Simulation summary

Crystal	Symmetry	Functional	Remark	Result
rock-salt thallium bromide	-	r²SCAN+rVV10	-	net magnetic moment 0.00 μB/formula unit
Cs3ReCl2F6	C2/m	r2SCAN	-	net moment 2.00 μB/formula unit
Cr2MoRh6Pt3	C2/m	AM05+SOC	another spin order may be lower	magnetic moment 4.27 μB per formula unit
Ta5Hg	C2/m	r2SCAN	-	net magnetic moment 0.00 μB per formula unit
Hf3Co8Zn	R3m	r2SCAN	-	total spin moment 9.44 μB/formula unit
Hg2Sn	Fm-3m	r²SCAN+rVV10	-	magnetic moment 0.00 μB per formula unit
NbMn2Al	Fm-3m	LAK	-	net moment 5.57 μB/formula unit
Fr2AmTe3O12	R-3m	r2SCAN	-	magnetic moment 0.00 μB/formula unit
B2S2O9	C2	r²SCAN+rVV10	-	net moment 0.00 μB/formula unit
Y4Rh3	I-43d	r2SCAN	-	total magnetic moment 0.00 μB per formula unit
Li4Ce3Ge4	Immm	r2SCAN	-	magnetic moment 0.00 μB/formula unit
SrMn2Si2	Fmmm	r2SCAN	another spin order may be lower	net magnetic moment 7.83 μB/formula unit
EuSe2	I4/mcm	r²SCAN+D3	-	magnetic moment per formula unit 7.00 μB
Ruddlesden–Popper Sr4V3O10	-	LDA	other calculations of this phase find no net moment	magnetic moment per formula unit 0.60 μB
CrPt2Zn	P4/mmm	r2SCAN	-	total magnetic moment 0.00 μB/formula unit
CuGaSeS	I212121	r²SCAN+rVV10	-	magnetic moment 0.00 μB per formula unit
RhCo	C2/m	PBEsol	another spin order may be lower	total magnetic moment per formula unit 1.71 μB
Ba3LaH9	P3m1	r2SCAN	-	total magnetic moment per formula unit 0.00 μB
UAl3	Pm-3m	r²SCAN+D4	in its own antiferromagnetic order	magnetic moment 0.00 μB/formula unit
BaLuO2Cl	Cmcm	HSE06	-	net moment per formula unit 0.00 μB
Zr3Be2C3	R3m	r2SCAN	-	total magnetic moment 0.00 μB/formula unit
rhombohedral molybdenum disulfide	-	r²SCAN+rVV10	-	net moment 0.00 μB/formula unit
kamiokite (Fe2Mo3O8)	-	optB86b-vdW	in its own antiferromagnetic order	magnetic moment 0.00 μB/formula unit
PaAsSe	P4/nmm	r²SCAN+rVV10	-	net moment 0.00 μB/formula unit